Simulation summary

* Y5Sc3C2N2S4 in Cm: PET-OMat-S (machine-learned potential) unit-cell volume (32 atoms) 547.1 Å³
* Zr2SnSiO8 in I-4m2: r²SCAN unit cell volume 291.5 Å³, number of formula units Z 2, volume per atom 12.15 Å³
* Ge2In2STe4 in P-3m1: DFT-LDA volume of the unit cell 237.9 Å³, number of atoms in the cell 9
* Ga2Al4As3N3 in P3m1: r²SCAN unit cell volume (12 atoms) 193.0 Å³